Computed values

Calculations on substitutional N on the O site in Na2 O7 Sb4 [C2/c] (site 8f at 0.21 0.32 0.04, in the growth that favours it most) with r2SCAN with HSE06 band edges (remark: further charges may be stable) yield a formation energy with Fermi level in mid gap of 2.28 eV. Calculations on a vacant S site in Mg1 Mo3 S4 [P$\bar{1}$] (site 2i at 0.4 0.21 0.14, in the growth that favours it most) with r2SCAN with HSE06 band edges yield a formation energy with Fermi level in mid gap of 1.89 eV. Calculations on Mg on In's site in In2AsP [P-4m2] (in the growth that favours it most) with r2SCAN+rVV10 with HSE06 band edges yield a formation energy with Fermi level in mid gap of 0.60 eV. Calculations on substitutional Br on the Se site in Pd3 Rb2 Se4 [Fddd] (in the growth that favours it most) with r2SCAN+rVV10 with HSE06 band edges (remark: further charges may be stable) yield a formation energy with Fermi level in mid gap of 1.63 eV. Calculations on an In-on-Cu antisite in Cu2 In2 S1 Te3 [C2] (in the growth that favours it most) with r2SCAN+rVV10 with HSE06 band edges (remark: further charges may be stable) yield a formation energy with Fermi level in mid gap of 0.93 eV. Calculations on substitutional Cl on the Se site in Ge1 P1 Rb3 Se7 [P$\bar{1}$] (site 2i at 0.47 0.48 0.7, in the growth that favours it most) with r2SCAN+rVV10 with HSE06 band edges yield a formation energy with Fermi level in mid gap of 1.07 eV. With r2SCAN with HSE06 band edges, we obtain for substitutional Al on the Mg site in Mg3 Mo1 N4 [Pmn2$_{1}$] (site 4b at 0.25 0.33 0.5, in equilibrium with the phases into which the crystal would decompose) (remark: further charges may be stable) a formation energy with Fermi level in mid gap of 0.47 eV. With r2SCAN with HSE06 band edges, we obtain for Al on Zn's site in ZnAu2F8 [P21/c] (in the growth that favours it most) (remark: further charges may be stable) a formation energy with Fermi level in mid gap of 0.79 eV. With r2SCAN with HSE06 band edges, we obtain for substitutional Zr on the Lu site in Ba3 Lu4 O9 [R3] (site 3a at 0 0 0.3, in the growth that favours it most) (remark: further charges may be stable) a formation energy with Fermi level in mid gap of -1.18 eV. Calculations on substitutional Al on the Zn site in Ga1 N4 P1 Zn2 [I$\bar{4}$] (site 2a at 0 0 0, in equilibrium with the phases into which the crystal would decompose) with r2SCAN with HSE06 band edges yield a formation energy with Fermi level in mid gap of -0.02 eV. Calculations on a H interstitial in Mg2 O8 Pt3 [C2/m] (in equilibrium with the phases into which the crystal would decompose) with r2SCAN with HSE06 band edges yield a formation energy with Fermi level in mid gap of 1.09 eV. With r2SCAN+rVV10 with HSE06 band edges, we obtain for F on S's site in AgInTeS [Cc] (in the growth that favours it most) a formation energy with Fermi level in mid gap of 1.16 eV. Calculations on a vacant O site in Li3 O4 Sb1 [P2/c] (site 4g at 0.26 0.14 0.02, in the growth that favours it most) with r2SCAN with HSE06 band edges (remark: further charges may be stable) yield a formation energy with Fermi level in mid gap of 0.94 eV. Calculations on a native Te interstitial in Te [R$\bar{3}$] (in the growth that favours it most) with r2SCAN+rVV10 with HSE06 band edges yield a formation energy with Fermi level in mid gap of 1.22 eV. Calculations on substitutional Cr on the Ga site in Al4 Ga1 P5 [Imm2] (in the growth that favours it most) with r2SCAN with HSE06 band edges yield a formation energy with Fermi level in mid gap of 1.56 eV. Calculations on substitutional Al on the Si site in As3 Mg2 P1 Si2 [C2] (in the growth that favours it most) with r2SCAN with HSE06 band edges yield a formation energy with Fermi level in mid gap of 0.48 eV. With r2SCAN+rVV10 with HSE06 band edges, we obtain for substitutional Zr on the Sc site in As1 S3 Sc1 [Pnma] (in the growth that favours it most) (remark: further charges may be stable) a formation energy with Fermi level in mid gap of -0.07 eV. With r2SCAN with HSE06 band edges, we obtain for Sr on Sc's site in SrSc2S4 [Pnma] (site 4c at 0.06 0.25 0.39, in the growth that favours it most) (remark: further charges may be stable) a formation energy with Fermi level in mid gap of 0.82 eV. Calculations on a Cu-on-Li antisite in C1 Cu1 Li1 O3 [P2$_{1}$/c] (in the growth that favours it most) with r2SCAN with HSE06 band edges yield a formation energy with Fermi level in mid gap of 0.74 eV. With r2SCAN+rVV10 with HSE06 band edges, we obtain for an As-on-Zn antisite in leiteite ZnAs$_{2}$O$_{4}$ (in the growth that favours it most) (remark: further charges may be stable) a formation energy with Fermi level in mid gap of 1.79 eV. With r2SCAN with HSE06 band edges, we obtain for a vacant Ba site in Ba1 Cu2 Ge1 S4 [P3$_{1}$21] (in the growth that favours it most) (remark: further charges may be stable) a formation energy with Fermi level in mid gap of 1.07 eV. With r2SCAN+rVV10 with HSE06 band edges, we obtain for an Al-on-Ga antisite in Al1 Ga2 Sb3 [I$\bar{4}$m2] (in the growth that favours it most) a formation energy with Fermi level in mid gap of 0.03 eV. With r2SCAN with HSE06 band edges, we obtain for a vacant Ca site in Al2 Ca4 O11 Si2 [C2] (site 2a at 0 0 0, in the growth that favours it most) (remark: further charges may be stable) a formation energy with Fermi level in mid gap of -1.39 eV. Calculations on a vacant Ho site in Ho1 O4 Ta1 [C2/c] (in the growth that favours it most) with r2SCAN with HSE06 band edges yield a formation energy with Fermi level in mid gap of 1.82 eV.